Calculated properties

| Formula | Space group | Functional | Formation energy [eV/atom] | measured |
|---|---|---|---|---|
| Fe<sub>3</sub>Zn<sub>2</sub> | P-1 | r²SCAN | 0.03 | - |
| Ga<sub>6</sub>Ni<sub>6</sub>Sc | Immm | r²SCAN | -0.48 | - |
| fluorite-type CrO<sub>2</sub> | Fm-3m | SCAN+rVV10 | -2.00 | CrO2 (TiO2 type): formation enthalpy -598 kJ/mol, or -2.07 eV/atom |
| Sr2PtAgAl4 | Amm2 | r²SCAN | -0.57 | - |